Formula; Space group; System; Theory; Remark; Result
Hf3Cu2Au; P4mm, #99; -; r2SCAN meta-GGA; -; bulk modulus B_0 139 GPa
Sn5SbTe4; I4/m, #87; -; r2SCAN+rVV10; -; DOS at E_F 0.36 per eV per atom
Sr5Mg4Zn; P4/mmm, #123; -; r2SCAN meta-GGA; -; "absorption cross section per unit volume of a small sphere in water from 400 to 700 nm 36 μm²/μm³; absorption cross section per unit volume of a small sphere in water from 700 to 1350 nm 9.4 μm²/μm³"
Na4RuH6; R-3c, #167; non-spin-polarized; r2SCAN+rVV10; -; volume per atom 11.9 Å³ per atom
ludwigite-type MgFe2O2(BO3); -; -; r2SCAN+U; -; "mean net atomic charge of Mg from Bader analysis 1.76 e; mean net atomic charge of Fe from Bader analysis 1.70 e; mean net atomic charge of B from Bader analysis 2.41 e; mean net atomic charge of O from Bader analysis -1.51 e"
Sr2Ga2O5; Pbca, #61; -; r2SCAN shifted to the HSE06 gap; -; "n_∞ 1.79; ε_∞ 3.19; n(589 nm) 1.81; Δn (long-wavelength limit) 0.002; 589 nm birefringence 0.002; Abbe number V_d 43"
SrCaIrAl; R3m, #160; -; r2SCAN+rVV10; -; "absorption cross section per unit volume of a small sphere in water from 400 to 700 nm 24 μm²/μm³; absorption cross section per unit volume of a small sphere in water from 700 to 1350 nm 14 μm²/μm³"
LaScNiCu; Amm2, #38; -; PET-OMat-S (machine-learned potential); -; lowest zone-center optical phonon frequency (negative if imaginary) 98.36 cm-1
AuPdAgIn; Pmmm, #47; -; MACE-MPA-0 (machine-learned potential); -; volume per atom 17.9 Å³ per atom
La3Mo4O16F; P-1, #2; chlorine-for-oxygen substitution, Wyckoff position 2i (0.45, 0.83, 0.0); r2SCAN with HSE06 band edges; further charges may be stable; "number of unpaired electrons per defect of charge +1 0.00; number of unpaired electrons per defect of charge 0 1"
PtAuF6; P-1, #2; -; r2SCAN meta-GGA; -; "mean net atomic charge of Pt from Bader analysis 2.04 e; mean net atomic charge of Au from Bader analysis 1.30 e; mean net atomic charge of F from Bader analysis -0.56 e"
Fr2CuBrCl6; I4/mmm, #139; -; r2SCAN+rVV10; -; "electron effective mass m_n* (density of states) 1.8 m_0; 300 K effective density of conduction-band states N_C 5.9e+19 per cm³; energy difference between the first and second conduction bands 1.75 eV; effective mass (holes) 1.1 m_0; valence band DOS mass 8.1 m_0; effective density of states in the valence band at 300 K 5.7e+20 per cm³"
Ti3NbFe; C2/m, #12; -; r2SCAN meta-GGA; -; "shortest Fe–neighbor distance in the first coordination shell 2.519 Å; distance from iron to the furthest atom in its first coordination sphere 2.610 Å"
TiMo2N4; Pbcn, #60; -; r2SCAN meta-GGA; -; E_form -1.05 eV per atom
Y6As5Te; C2/m; -; r2SCAN+rVV10; -; DOS at E_F 0.17 per eV per atom
CsAuC2; P4/mmm; -; r2SCAN + spin-orbit coupling; -; r²SCAN energy gap with spin-orbit interaction 1.71 eV
BeCd5Te6; R3, #146; -; r2SCAN meta-GGA; -; "lowest zone-center optical phonon frequency (negative if imaginary) 31.71 cm-1; orientationally averaged electronic relative permittivity ε_r,∞ 7.328; long-wavelength index of refraction (isotropic average) 2.707"
IrSn2; Fm-3m; -; SevenNet-0 (machine-learned potential); -; lowest zone-center optical phonon frequency (negative if imaginary) 105.2 cm-1
CoSbTe; P21/c; -; r2SCAN meta-GGA; -; net magnetic moment μ 0.00 μB/atom
YCo2NiB; P4/mmm; on the lattice of YRh2NiB; r2SCAN meta-GGA; without LO-TO splitting; highest optical phonon frequency at Γ 590 cm-1
rhombohedral LaAlO3; R-3c; -0.8% uniaxial strain along [0001]; r2SCAN meta-GGA; -; average transverse strain 0.156 %
RbCrP2Se6S; C2, #5; -; r2SCAN+rVV10; -; net magnetic moment μ 0.00 μB/atom
Sc5HfAg4; P4/mmm, #123; -; r2SCAN meta-GGA; -; E_form -0.19 eV per atom
LiI (100) on top of RbLaSe2 (10-11); -; -; r2SCAN+rVV10; -; "work of separation per unit area 0.40 J/m^2; shortest nearest-neighbor distance across the interface 2.43 Å; interface dipole potential 0.44 eV"